Task: estimate the r²SCAN+rVV10 result for Ba<sub>2</sub>InAsTe<sub>5</sub> [No. 36].
Answer: gap slope with pressure 15.0 meV/GPa, calculated gap slope with log volume -0.51 eV, calculated least direct gap slope with log volume 0.21 eV and hydrostatic bulk modulus 33.9 GPa

Q: What does PBEsol give for Pb<sub>2</sub>MgSnTe<sub>4</sub> [No. 160]?
A: The lowest optical phonon at the zone centre (negative if imaginary) is 43.20 cm⁻¹.

Q: What does r2SCAN give for K3Sc3HfS8 [R-3m]?
A: The hole mass (in the ab plane) is 0.49 m_e and the hole mass (along c) is 13 m_e.

Q: What does HSE06 + SOC give for electron carriers in hexagonal BaTiO<sub>3</sub> [No. 194]?
A: The Seebeck coefficient at 300 K (doping 1e+18 per cm³) is -443 μV/K, the Seebeck coefficient at 300 K (doping 1e+19 per cm³) is -250 μV/K, the Seebeck coefficient at 300 K (doping 1e+20 per cm³) is -88 μV/K and the Seebeck coefficient at 300 K (doping 1e+21 per cm³) is -62 μV/K.

Task: estimate the r²SCAN+rVV10 result for the Pb<sub>5</sub>Bi<sub>2</sub>Te<sub>8</sub> (20-1) surface [No. 12].
Answer: surface energy 0.35 J/m²

Q: What does HSE06 + SOC give for holes in La2AgGaS5 [Cmc21]?
A: The Seebeck coefficient at 900 K (doping 1e+18 per cm³) is 810 μV/K, the Seebeck coefficient at 900 K (doping 1e+19 per cm³) is 612 μV/K, the Seebeck coefficient at 900 K (doping 1e+20 per cm³) is 414 μV/K and the Seebeck coefficient at 900 K (doping 1e+21 per cm³) is 219 μV/K.

Q: What does r2SCAN give for Sc<sub>2</sub>MgGe<sub>2</sub> [No. 127]?
A: The phonon-limited resistivity at 300 K is 30.0 μΩ cm.

Q: What does PBEsol give for Mg<sub>2</sub>SiGeO<sub>6</sub> [No. 12]?
A: The formation energy is -2.44 eV per atom.

Q: What does r2SCAN give for Fe<sub>3</sub>Ir [No. 10]?
A: The mean Bader charge (Fe) is 0.33 e and the mean Bader charge (Ir) is -0.98 e.

Task: estimate the r²SCAN+D3(BJ) result for a 2D sheet of Hf<sub>2</sub>ZrS<sub>3</sub>Se<sub>3</sub> [No. 157] (number of layers: 2) (remark: doubtful).
Answer: surface ionization energy 6.18 eV

Task: estimate the PBEsol result for Ti<sub>3</sub>Bi [No. 194].
Answer: volume 18.0 Å³ per atom

Q: What does r2SCAN give for V<sub>5</sub>Ge<sub>3</sub> [No. 193]?
A: The shear modulus is 89 GPa and the Young's modulus is 216 GPa.

Task: estimate the r²SCAN+rVV10 result for Ia-3d Y3Al5O12(110) on R-3m NaHF2(01-12).
Answer: shortest distance across 1.79 Å

Q: What does r2SCAN give for TmCrS<sub>3</sub> [No. 182]?
A: The volume is 20.8 Å³ per atom.

Q: What does r2SCAN give for Zr<sub>4</sub>Ru<sub>2</sub>Rh [No. 166]?
A: The wavelength (dip in reflectance) is 530 nm and the reflectance (dip in reflectance) is 46 %.

Task: estimate the PBEsol+D3(BJ) result for LaSiAl<sub>3</sub> [No. 107].
Answer: volume 19.1 Å³ per atom

Task: estimate the PBEsol+DMFT result for MnPtSe3S [Pm].
Answer: largest lasting moment of a d shell in the paramagnet 3.387 μB and largest instantaneous moment of a d shell 3.597 μB

Q: What does r2SCAN give for LaAl4 [I4/mmm]?
A: The resistivity rise at 300 K is 0.37 % per K, the resistivity at 77 K is 3.8 μΩ cm, the resistivity of 8nm wire along best of three axes at 300 K is 33 μΩ cm, the current weighted mean free path at 300 K is 6.4 nm, the Drude lifetime at 300 K is 8.0 fs and the electronic thermal conductivity by Wiedemann Franz at 300 K is 31 W/(m K).

Q: What does HSE06 give for a substitutional F impurity at the O site in Sr<sub>4</sub>Ta<sub>2</sub>O<sub>9</sub> [No. 176] (Wyckoff site 12i, x = 0.08, y = 0.35, z = 0.6)?
A: The transition level above valence band (+1/0) is 4.77 eV, the transition level below conduction band (+1/0) is 1.12 eV, the transition level above valence band (0/-1) is 5.16 eV and the transition level below conduction band (0/-1) is 0.73 eV.

Q: What does r2SCAN give for ZrNiRhAu [No. 47]?
A: The bulk modulus is 197 GPa.

Task: estimate the r²SCAN+rVV10 result for Rb<sub>2</sub>SrCd<sub>2</sub>S<sub>4</sub> [No. 12].
Answer: formation energy -1.39 eV per atom

Task: estimate the r2SCAN result for NbW<sub>4</sub>Mo [No. 12].
Answer: field gradient Vzz (Nb) 0.86 ×10²¹ V/m², field gradient's asymmetry (Nb) 0.83, quadrupole coupling size (Nb) 6.62 MHz, highest NQR line (Nb) 1.04 MHz, field gradient Vzz (Mo) 2.21 ×10²¹ V/m² and field gradient's asymmetry (Mo) 0.27

Task: estimate the r2SCAN result for Sr<sub>3</sub>Mg<sub>2</sub>Au<sub>4</sub>Ga<sub>2</sub> [No. 164].
Answer: daylight through a 10 nm film 30 %, width of hyperbolic range 0.00 eV and mean interband ε2 from 800 to 2500 nm 28

Q: What does r2SCAN give for Y2MgIn3 [Fmmm]?
A: The plasma frequency is 3.33 eV, the rms Fermi velocity is 4.75 ×10⁵ m/s, the resistivity times mean free path is 23.1 ×10⁻¹⁶ Ω m², the lowest plasma frequency is 3.00 eV, the highest plasma frequency is 3.57 eV and the resistivity times mean free path along best axis is 20.4 ×10⁻¹⁶ Ω m².